Computed values

When amorphous Al0.83Hf0.17OxNy (N/(N+O) = 0.28) is calculated with r2SCAN+rVV10 (remark: a learned potential made the glass), the average Al Born effective charge Z* is 2.77 e, the average Hf Born effective charge Z* is 4.46 e, the average N Born effective charge Z* is -2.45 e and the average O Born effective charge Z* is -2.10 e.
We ran r2SCAN+rVV10 on CeCs4La3Te8 (space group R-3m, no. 166) and found that its formation energy relative to the convex hull is 0.0 meV/atom, its atomisation energy per atom is 4.25 eV/atom, its calculated density is 5.13 g/cm³ and its formation enthalpy with spin-orbit coupling is -1.733 eV/atom.
When ZnCd4S4Te (space group I-4) is calculated with rSCAN, the directional harmonic mean hole mass ⟨1/mh*⟩⁻¹ is 0.345 m0.
We ran r2SCAN on AlO6TbTe (space group P312, no. 149) and found that its mean atomic volume is 11.9 Å3/atom.